First-principles data

Task: estimate the DFT-r2SCAN result for BaMgTe2O7 in No. 40.
Answer: electron effective mass along [100] 0.51 mₑ, electron effective mass along c 1.4 mₑ and b-axis electron effective mass 8.8 mₑ

Task: estimate the DFT-r2SCAN result for OsSbAs in No. 31.
Answer: b-axis electron effective mass 0.52 mₑ, electron effective mass along [100] 0.67 mₑ and electron effective mass along c 1.7 mₑ

Task: estimate the r2SCAN+rVV10 result for AmSn3I8 in No. 156.
Answer: electron effective mass in the ab plane 0.28 mₑ and electron effective mass along c 6.8 mₑ

Q: What does DFT-r2SCAN give for NaV2SbO8 in No. 12?
A: The b-axis electron effective mass is 1.1 mₑ, the effective mass of electrons normal to the (100) plane is 5.9 mₑ and the electron effective mass along c is 28 mₑ.

Q: What does r2SCAN+rVV10 give for TlHBr in Immm?
A: The electron effective mass along [100] is 0.34 mₑ, the b-axis electron effective mass is 0.34 mₑ and the electron effective mass along c is 3.6 mₑ.

Q: What does DFT-r2SCAN give for Rb2AuGaH6 in No. 8?
A: The b-axis electron effective mass is 0.57 mₑ, the electron effective mass me* at 3° from a is 1.4 mₑ and the electron effective mass in a direction tilted 3 degrees from the perpendicular to the ab plane is 4.2 mₑ.

Task: estimate the DFT-r2SCAN result for Sr2CeN2Cl2 in No. 139.
Answer: electron effective mass in the ab plane 16 mₑ

Task: estimate the DFT-r2SCAN result for CdSnGeO5 in C2/c.
Answer: b-axis electron effective mass 0.26 mₑ, effective mass mn* for electrons 14° away from [101] 0.27 mₑ and effective mass mn* for electrons 9° away from [10−1] 0.30 mₑ

Q: What does r2SCAN+rVV10 give for Cs2Cd2Te2Se in No. 12?
A: The b-axis electron effective mass is 0.21 mₑ, the electron effective mass me* at 7° from a is 0.45 mₑ and the electron effective mass in a direction tilted 7 degrees from the perpendicular to the ab plane is 3.5 mₑ.

Q: What does r2SCAN+rVV10 give for C4H12AuN in No. 129?
A: The electron effective mass in the ab plane is 1.2 mₑ and the electron effective mass along c is 1.2 mₑ.